With r2SCAN+rVV10, we obtain for MgZrSe3 (R-3) a volumetric mass density of 4.88 g/cc, an energy above the convex hull of competing phases of 57 meV atom⁻¹ and an E_coh per atom of 4.65 eV atom⁻¹.